Within DFT-PBEsol, PrPd5Zn2 (space group I4/mmm) is found to have a D_calc of 10.53 g/cc and a N(E_F) of 0.35 per eV per atom.

LuAg4Zn2 (space group I4/mmm, tetragonal) was studied in DFT-r2SCAN, where its D_calc equals 9.86 g/cc, its formation energy with respect to competing phases equals 52 meV atom⁻¹, its E_coh equals 2.82 eV atom⁻¹ and its N(E_F) equals 0.47 per eV per atom.

selenium (Se) (space group I4_1/acd, tetragonal) was studied in DFT-PBE, where its D_calc equals 2.58 g/cc, its formation energy with respect to competing phases equals 47 meV atom⁻¹ and its E_coh equals 2.58 eV atom⁻¹. In the lab, Se (P3121) shows a cohesive energy of 54.3 kcal/mol, or 2.35 eV per atom. In the lab, Se (trigonal gray, P3121) shows a density of 4.8088 g/cm³ (X-ray density).

Within r2SCAN+rVV10, Tl2Ag2TeS (space group P21/m) is found to have a D_calc of 8.50 g/cc, a formation energy with respect to competing phases of 12 meV atom⁻¹ and an E_coh of 3.02 eV atom⁻¹.

Within r2SCAN+rVV10, cesium magnesium trichloride (CsMgCl3) (space group P6_3/mmc, hexagonal) is found to have a D_calc of 3.19 g/cc, a formation energy with respect to competing phases of -26 meV atom⁻¹ and an E_coh of 3.66 eV atom⁻¹. Experimentally, it has a density of 3.09 g/cm³ (hexagonal, CsNiCl3 type, single crystal, X-ray density).

LaOBr3 (space group Cmc2_1, orthorhombic) was studied in r2SCAN+rVV10, where its D_calc equals 4.44 g/cc, its formation energy with respect to competing phases equals 55 meV atom⁻¹ and its E_coh equals 4.25 eV atom⁻¹.

Within r2SCAN+rVV10, KAuSe (space group Cmcm) is found to have a D_calc of 6.11 g/cc, a formation energy with respect to competing phases of -23 meV atom⁻¹ and an E_coh of 3.28 eV atom⁻¹.

Na3Lu2Cl9 (space group P1, triclinic) was studied in r2SCAN+rVV10, where its D_calc equals 3.49 g/cc, its formation energy with respect to competing phases equals 25 meV atom⁻¹ and its E_coh equals 4.14 eV atom⁻¹.

Within r2SCAN+rVV10, InSeCl (space group Pmmn) is found to have a D_calc of 4.91 g/cc, a formation energy with respect to competing phases of 51 meV atom⁻¹ and an E_coh of 3.21 eV atom⁻¹. In the lab, InSeCl (CdCl2 type, R-3m) shows a density of 4.52 g/cm³ (experimental density, not X-ray).

Within DFT-r2SCAN, Ca2In3 (space group P4/mbm, tetragonal) is found to have a D_calc of 4.88 g/cc, an E_coh of 2.76 eV atom⁻¹ and a N(E_F) of 0.694 per eV per atom.

CsRbAgF6 (space group Cm, monoclinic) was studied in DFT-r2SCAN, where its D_calc equals 4.56 g/cc, its formation energy with respect to competing phases equals 4 meV atom⁻¹ and its E_coh equals 3.08 eV atom⁻¹.

NaPdH (space group P4/mmm) was studied in DFT-PBEsol, where its D_calc equals 5.35 g/cc and its N(E_F) equals 0.16 per eV per atom.

Within r2SCAN+rVV10, K2NiP2 (space group Cmcm, orthorhombic) is found to have a D_calc of 2.95 g/cc, a formation energy with respect to competing phases of 226 meV atom⁻¹, an E_coh of 3.12 eV atom⁻¹ and a N(E_F) of 0.65 per eV per atom.

La5HgN2 (space group Cmmm, orthorhombic) was studied in DFT-r2SCAN, where its D_calc equals 7.33 g/cc, its E_coh equals 4.65 eV atom⁻¹ and its N(E_F) equals 0.75 per eV per atom.

lead(II) chloride (PbCl2) (space group P-3m1, trigonal) was studied in r2SCAN+rVV10, where its D_calc equals 5.01 g/cc, its formation energy with respect to competing phases equals 98 meV atom⁻¹ and its E_coh equals 3.27 eV atom⁻¹. When PbCl2 (Pnma) is measured, the cohesive energy is 2.74 eV per atom (heats of formation). When PbCl2 (cotunnite, Pnma) is measured, the density is 5.85 g/cm³.

Within r2SCAN+rVV10, ordered LiHg0.5Zn0.5 (space group F-43m, cubic) is found to have a D_calc of 7.39 g/cc, a formation energy with respect to competing phases of -3 meV atom⁻¹, an E_coh of 1.71 eV atom⁻¹ and a N(E_F) of 0.28 per eV per atom.

NbFe6Al6 (space group Immm, orthorhombic) was studied in DFT-r2SCAN, where its D_calc equals 5.62 g/cc, its E_coh equals 4.58 eV atom⁻¹ and its N(E_F) equals 0.589 per eV per atom.

Within DFT-PBE, TiFeSi (space group P-62m, hexagonal) is found to have a D_calc of 5.56 g/cc, an E_coh of 5.64 eV atom⁻¹ and a N(E_F) of 0.69 per eV per atom. When TiFeSi (ordered Fe2P-type superstructure, orthorhombic, Ima2) is measured, the density is 5.57 g/cm³ (directly measured density).

KZnInTe3 (space group Cc, monoclinic) was studied in DFT-r2SCAN, where its D_calc equals 4.39 g/cc and its E_coh equals 2.62 eV atom⁻¹.

Within DFT-r2SCAN, Fe2RhAl2 (space group Cmmm) is found to have a D_calc of 6.99 g/cc, a formation energy with respect to competing phases of 64 meV atom⁻¹, an E_coh of 4.93 eV atom⁻¹ and a N(E_F) of 0.51 per eV per atom.

Within DFT-PBE, CaF2 (space group I41/amd) is found to have a D_calc of 2.33 g/cc and an E_coh of 5.28 eV atom⁻¹. Measurements on CaF2 (Fm-3m) find a density of 3.18 g/cm³ (natural) and a cohesive energy of 370.6 kcal/mol.

Within DFT-r2SCAN, PdCr2Se4 (space group Fd-3m, cubic) is found to have a D_calc of 6.03 g/cc, a formation energy with respect to competing phases of 72 meV atom⁻¹, an E_coh of 3.66 eV atom⁻¹ and a N(E_F) of 0.45 per eV per atom.

CuCr2S4 (space group Fd-3m) was studied in DFT-PBE, where its D_calc equals 4.12 g/cc, its formation energy with respect to competing phases equals -36 meV atom⁻¹, its E_coh equals 4.07 eV atom⁻¹ and its N(E_F) equals 0.32 per eV per atom.

Mn3Fe4Co (space group P4/nmm, tetragonal) was studied in DFT-r2SCAN, where its D_calc equals 7.39 g/cc, its E_coh equals 4.18 eV atom⁻¹ and its N(E_F) equals 0.54 per eV per atom.

tetragonal yttrium oxychloride was studied in DFT-r2SCAN, where its D_calc equals 4.59 g/cc and its formation energy with respect to competing phases equals 16 meV atom⁻¹.

Within DFT-r2SCAN, CaNiO3 (space group R-3, rhombohedral) is found to have a D_calc of 4.37 g/cc and an E_coh of 4.87 eV atom⁻¹.

Within DFT-r2SCAN, W2O3Br4 (space group C2/m, monoclinic) is found to have a D_calc of 5.65 g/cc, a formation energy with respect to competing phases of 12 meV atom⁻¹, an E_coh of 4.69 eV atom⁻¹ and a N(E_F) of 0.24 per eV per atom.

Within DFT-PBEsol, TiFe (space group Pm-3m, cubic) is found to have a D_calc of 6.962 g/cc, an average nearest-neighbor distance ⟨d_NN⟩ of 2.523 Å, a cell length a of 2.914 Å and a ⟨d_NN⟩ (Fe site, 8-fold coordination) of 2.523 Å. As measured, it has a density of 6.5 g/cm³ (298 K, as-cast) and a = 2.976 Å (bcc).

hypochlorous acid (HClO) (space group Cc, monoclinic) was studied in r2SCAN+D4, where its D_calc equals 1.51 g/cc and its formation energy with respect to competing phases equals 175 meV atom⁻¹.

Sr2NbHO3 (space group Immm) was studied in DFT-r2SCAN, where its D_calc equals 5.31 g/cc, its formation energy with respect to competing phases equals 114 meV atom⁻¹ and its E_coh equals 5.33 eV atom⁻¹.

Within DFT-r2SCAN, Y2H3 (space group P4_2/mcm, tetragonal) is found to have a D_calc of 4.22 g/cc, a formation energy with respect to competing phases of 33 meV atom⁻¹, an E_coh of 3.74 eV atom⁻¹ and a N(E_F) of 0.31 per eV per atom.

RbAlSiO4 (space group P6_3, hexagonal) was studied in DFT-r2SCAN, where its D_calc equals 3.21 g/cc, its formation energy with respect to competing phases equals -45 meV atom⁻¹ and its E_coh equals 5.93 eV atom⁻¹. As measured, RbAlSiO4 (Pna21) has a density of 3.14 g/cm³.